DFT results

Calculations on rhombohedral BiScSe3 (space group R3m) with r²SCAN yield a NLO coefficient d_powder of 72.3 pm/V, a maximum second-order NLO coefficient d for co-polarized fundamental and SH waves of 136 pm/V and a nonlinear optical Miller delta δ_M of 0.084 pm/V. With r²SCAN, we obtain for tetragonal Ba2MnPt4Sn3 (space group P-4m2) a plasma energy ħω_p of 2.95 eV, a Fermi velocity v_F (rms) of 4.15 ×10⁵ m/s, a ρλ of 26.7 ×10⁻¹⁶ Ω m², a minimum unscreened plasma frequency of 1.09 eV, an ω_p,max of 3.54 eV and a ρ_0λ along the best axis of 19.0 ×10⁻¹⁶ Ω m². Calculations on monoclinic Y3Ni2Si4 (space group C2/m) with r²SCAN yield an unscreened plasma energy of the conduction electrons of 3.21 eV, a smallest principal value of unscreened ħω_p of 2.26 eV, a ħω of the lowest plasmon of 15.69 eV, a −ε′/ε″ (633 nm) of 0.05, a solar absorptance of an opaque sample of 49 % and a visible light transmittance of a 10 nm film of 42 %. Calculations on Ta6W5Ir (space group Immm) with the Boltzmann equation for a metal (on r2SCAN's electron-phonon coupling, with PBEsol's spin-orbit correction) yield a conduction-electron mean free path at 300 K calculated with r2SCAN plus any correction for spin-orbit interaction of 14.0 nm, a ρ_ph(300 K) from r2SCAN with any SOC correction of 9.72 μΩ cm, a ρ(300 K) for 8 nm × 8 nm wire (r2SCAN, SOC-corrected where applicable) of 21.0 μΩ cm, a τ_Drude (300 K, r2SCAN, SOC-corrected where applicable) of 18.6 fs, a ρ_max/ρ_min over crystal directions of 1.37 and an electrical resistivity due to phonon scattering at 300 K along the least resistive direction of 8.40 μΩ cm.